DFT results

## Bi$_3$In$_4$S$_{10}$ (P$\bar{1}$)
r2SCAN results
computed change in the smallest direct energy gap per unit volumetric strain: 0.36 eV
bulk modulus: 46.2 GPa

## RbMg$_3$CdSb$_3$ (Pmm2)
r2SCAN+rVV10 results
computed change in the smallest direct energy gap per unit volumetric strain: 0.46 eV
bulk modulus: 25.2 GPa